DFT results

Task: estimate the r2SCAN+rVV10 result for Y6BiSb2Te3 in C2/m, No. 12 (remark: metallic, and in good metals electrons carry most of the heat).
Answer: Pugh's ratio B/G 1.72, v_l 4.24 km/s, transverse speed of sound 2.43 km/s, average speed of sound 2.70 km/s, Debye temperature θ_D 260 K and minimum lattice thermal conductivity 0.53 W/(m·K)

Task: estimate the HSE06 hybrid DFT result for NaAgF4 in I4/mcm.
Answer: calculated bandgap energy 3.45 eV